First-principles data

With DFT (r2SCAN), we obtain for Zn3CdGa2N2O4 in P1 (-1.5% uniaxial strain along [100]) a hole mass (harmonic mean over directions) of 0.652 m_e, an energy relative to the unstrained cell of 1.784 meV/atom and a uniaxial stress, positive in tension of -2.919 GPa.
Calculations on PbZrS3 in Pnma with r2SCAN shifted to the HSE06 gap yield a theoretical onset above band gap of 0.28 eV, an onset of direct absorption at 10 per μm of 2.73 eV, a direct absorption at 589 nm of 0.24 per μm and an efficiency of an ideal solar cell 0.5 μm thick by direct absorption of 15.6 %.
Calculations on N on O's site in Sr2Zr3O8 in C2/m (site 4i at 0.1 0 0.41, in the growth that favours it most) with r2SCAN with HSE06 band edges (remark: further charges may be stable) yield a formation energy with Fermi level at valence band top (charge +3) of -1.27 eV, a formation energy with Fermi level at valence band top (charge +2) of -0.56 eV, a formation energy with Fermi level at valence band top (charge 0) of 2.22 eV and a formation energy with Fermi level at valence band top (charge -1) of 4.27 eV.
Calculations on amorphous Si78Ge12Al10 oxide with r2SCAN+rVV10 (remark: a learned potential made the glass; this method failed its lab check; its conductivities tend to be low) yield a Allen-Feldman thermal conductivity (100 K) of 0.434 W/(m K), a Allen-Feldman thermal conductivity (150 K) of 0.590 W/(m K), a Allen-Feldman thermal conductivity (200 K) of 0.696 W/(m K), a Allen-Feldman thermal conductivity (250 K) of 0.772 W/(m K), a Allen-Feldman thermal conductivity (400 K) of 0.909 W/(m K) and a Allen-Feldman thermal conductivity (500 K) of 0.959 W/(m K).
With hybrid DFT (HSE06), we obtain for AlCd2CuSe4 in I-42m (on the lattice of CuZn2AlSe4) a theoretical band gap of 2.2 eV.
Calculations on Pd4AuZn5 in P4/mmm with DFT (r2SCAN) yield a mean Bader basin volume (Pd) of 16.7 Å³, a mean Bader basin volume (Au) of 19.5 Å³ and a mean Bader basin volume (Zn) of 11.3 Å³.
Calculations on substitutional Pb on the C site in 4H-SiC (site 2b at 1/3 2/3 0.44) with r2SCAN with HSE06 band edges yield an emission width at 300 K (electron capture at charge +1) of 0.41 eV.
Calculations on CuEr3SiS7 in P63 with DFT (r2SCAN) yield a static dielectric constant of 15.
Calculations on InAgSbS4 in Imma with hybrid DFT (HSE06) yield a theoretical band gap with spin-orbit coupling of 0.00 eV.
With DFT-PBEsol, we obtain for FeRbO6Cl in P312 an elastic constant C44 of 14.92 GPa, a largest spin moment on one atom of 1.569 μB, a Poisson's ratio (Hill average) of 0.292, a longitudinal speed of sound in a polycrystal of 5.462 km/s, a transverse speed of sound in a polycrystal of 2.963 km/s and an elastic Debye temperature of 413.8 K.
Calculations on ScCo2RbBr8 in C2/m with r2SCAN+U+rVV10 yield an energy above hull of 79 meV/atom and a density of 3.89 g/cm³.
With DFT (r2SCAN), we obtain for V6Cr5Ir in Immm a magnetisation of 0.15 T and a spin polarisation at Fermi level of -62 %.
With hybrid DFT (HSE06), we obtain for the (010) ZrHfO4 surface in Cmmm (top layer O, then HfZrO2, from the bulk band edges) a surface electron affinity of 3.2 eV.
With DFT (r2SCAN), we obtain for CoGaAl2 in Cmcm an elastic constant (C11) of 145 GPa, an elastic constant (C12) of 94.3 GPa, an elastic constant (C13) of 81.4 GPa, an elastic constant (C22) of 271 GPa, an elastic constant (C23) of 82.8 GPa and an elastic constant (C33) of 186 GPa.
Calculations on VCrMnS4 in Cm with DFT (r2SCAN) yield a field gradient Vzz (Mn) of 1.95 ×10²¹ V/m², a field gradient's asymmetry (Mn) of 0.64, a quadrupole coupling size (Mn) of 15.6 MHz, a highest NQR line (Mn) of 4.37 MHz, a field gradient Vzz (Cr) of 2.00 ×10²¹ V/m² and a field gradient's asymmetry (Cr) of 0.41.
With r2SCAN+rVV10, we obtain for Na3SbSe3 in P213 (at 300 K) a frequency below which heat is carried in 100 nm grains (50%) of 29 cm-1 and a frequency below which heat is carried in 100 nm grains (90%) of 62 cm-1.